crystal & space group & system & method & remark & result \\
\hline
titanium cobalt germanide TiCoGe & P-62m & -3.6% [11-20] uniaxial strain, lateral dimensions fixed & GGA-PBEsol & - & lowest optical phonon at the zone centre (negative if imaginary) 20.05 cm⁻¹ \\
CsNbO$_3$ (cesium niobate) & P4mm & - & GGA-PBEsol & doubtful & mean electron mass 0.48 m_e \\
NiAl(110) on Ta-ended TaN(0001) (ε-TaN structure) & - & - & r²SCAN+rVV10 & - & work of separation 5.07 J/m²; work of adhesion (at most twice the metal's surface energy) 4.00 J/m²; contact angle 0 degrees; spacing 2.02 Å \\
La2Au3Ge & Fmmm & - & r²SCAN & - & unscreened plasma energy of free electrons 2.98 eV; least unscreened plasma energy over polarisations 2.54 eV; lowest plasmon 11.91 eV; plasmonic quality −ε1/ε2 at 633 nm 0.15; sunlight absorbed by an opaque piece 44 %; daylight through a 10 nm film 34 % \\
ScZn$_2$Al intermetallic & Ama2 & - & r²SCAN & - & mean Bader charge (Sc) 1.40 e; mean Bader charge (Zn) -0.62 e; mean Bader charge (Al) -0.15 e \\
Cu$_3$SbSe$_3$ & Pnma & - & r²SCAN with HSE06 band edges & - & p type limit above valence band -0.08 eV; n type limit below conduction band 0.94 eV \\
hafnium zirconium nickel arsenide Hf$_2$ZrNi$_4$As$_4$ & Pm & - & r²SCAN & - & elastic constant (C44) 79.3 GPa; elastic constant (C55) 60.0 GPa; elastic constant (C66) 77.2 GPa; elastic constant (C15) -5.4 GPa; elastic constant (C25) -3.5 GPa; elastic constant (C35) -10.9 GPa \\
calcium lead fluoride CaPb$_3$F$_8$ & Pm-3m & - & GGA-PBEsol & - & mean electron mass 2.34 m_e \\
BaSi4O9 & P-6c2 & - & r²SCAN & - & electron density of states mass 0.63 m_e; effective density of conduction states at 300 K 1.3e+19 per cm³; distance to the next conduction band 0.96 eV; hole mass 2.6 m_e; hole density of states mass 6.4 m_e; effective density of valence states at 300 K 4.1e+20 per cm³ \\
F-43m AlAs(110) on P-4m2 Ga2AsP(112) [zincblende (110)], fit 2 & - & - & r²SCAN+rVV10 with HSE06 band edges & not checked against measurements & valence offset (film less substrate) -0.38 eV; conduction offset (film less substrate) -0.16 eV \\
lanthanum bismuth selenide La$_3$BiSe$_6$ & Cmc2$_1$ & (010) surface, outermost layer Bi, subsurface 3 Se and 3 La, from the bulk band edges & r²SCAN+rVV10 & - & surface electron affinity 4.27 eV \\
C$_{21}$H$_{14}$ClNO & P-1 & - & r²SCAN+rVV10 & - & energy above hull 233 meV/atom; cohesive energy 5.39 eV/atom; density 1.45 g/cm³ \\
La4GeS3 & I4/mmm & - & r²SCAN+rVV10 & - & resistivity times mean free path along worst axis 25.4 ×10⁻¹⁶ Ω m² \\
Ag$_2$GeBr$_4$ & Fdd2 & - & r²SCAN+rVV10 & - & electrons per atom (filled shells, Ag 4d) 9.9; band centre from the valence band top (filled shells, Ag 4d) -2.44 eV; electrons per atom (filled shells, Ge 4s) 2.0; band centre from the valence band top (filled shells, Ge 4s) -6.43 eV; electrons per atom (filled shells, Ge 4p) 1.7; electrons per atom (filled shells, Br 4p) 5.4 \\
Na2Nb4O7(SeO3)4 & P-1 & - & r²SCAN & - & electron density of states mass 3.1 m_e; effective density of conduction states at 300 K 1.3e+20 per cm³; distance to the next conduction band 0.14 eV; hole mass 3.4 m_e; hole density of states mass 4.1 m_e; effective density of valence states at 300 K 2.1e+20 per cm³ \\
Tm2O3 & Ia-3 & (111) surface, ending in 3 O over 3 O and 3 O & r²SCAN & - & outer atoms move out from slab middle (O) -0.07 Å \\